Computed values

monoclinic MgWO₄(110)/tetragonal CuBSe₂(110) heterostructure by r²SCAN+rVV10 with HSE06 band edges -> valence band lineup (MgWO₄ measured from CuBSe₂) -3.53 eV, conduction band lineup (MgWO₄ measured from CuBSe₂) -1.06 eV
TiBi₂K₃Te₆ (C2/m, No. 12) by r²SCAN with spin–orbit coupling -> m_orb(Bi) for M ∥ [104] -0.008 μ_B, m_orb(Ti) for M ∥ [104] -0.026 μ_B, orbital moment μL of Bi for spins parallel to [1 0 0.07] -0.006 μ_B, orbital moment μL of Ti for spins parallel to [1 0 0.07] -0.035 μ_B